First-principles data

InTaO3 (space group R3m); r2SCAN; mean atomic volume 15 Å3/atom
Zr2Ag (space group C2/m); r2SCAN; plasma frequency ωp 3.07 eV; rms electron group velocity at EF 3.14 ×10⁵ m/s; product of resistivity and mean free path 17.5 ×10⁻¹⁶ Ω m²; minimum plasma frequency 2.61 eV; largest principal value of ωp 3.33 eV; resistivity–mean free path product along the best axis 15.1 ×10⁻¹⁶ Ω m²
monoclinic titanium (space group C2/m, No. 12); OFR2; DOS within ~0.4 eV of EF 1.364 states/eV per atom
RbBrF6 (space group R-3m); rMS-RPBEl; mean atomic volume 21 Å3/atom
rhombohedral CaVO2 (space group R-3m, No. 166), (10-14) slab, CaVO2-terminated, with CaVO2 beneath; r2SCAN+U; atom-projected moment m of the V atoms closest to the surface 2.17 Bohr magnetons
AlOCl (space group Pca21); r2SCAN+rVV10; electron effective mass parallel to the layers 0.46 m_0; electron effective mass for density of states calculations 0.50 m_0; conduction-band effective DOS at 300 K 8.8e+18 cm⁻³; spacing of the two lowest CBs 2.65 eV; hole effective mass mh* 2.4 m_0; in-plane mh* 1.8 m_0
In2Ga2AsSb3 (space group P4mm); PBEsol; DOS within ~0.2 eV of EF 0.578 states/eV per atom
Ba2Zn3Ga5 (space group Ibam); r2SCAN; worst-axis ρ0λ 22.7 ×10⁻¹⁶ Ω m²
rhombohedral As2SSe2 (space group R-3m, No. 166); rev-vdW-DF2; mean atomic volume 22 Å3/atom
trigonal Pb2(BO3)Br (space group P321, No. 150), O self-interstitial; r2SCAN with HSE06 band edges (remark: further charges may be stable); ε(-1/0) − Ev 1.21 eV; Ec − ε(-1/0) 3.07 eV; ε(-2/-1) − Ev 1.38 eV; Ec − ε(-2/-1) 2.91 eV
monoclinic Rb3PrPm2O6 (space group C2/m, No. 12); r2SCAN (remark: 4f levels left out); theoretical minimum vertical gap between the valence and conduction bands 3.91 eV
cubic magnesium fluosilicate (space group Fm-3m, No. 225); PET-MAD-S 1.6 (machine-learned potential); mean atomic volume 12 Å3/atom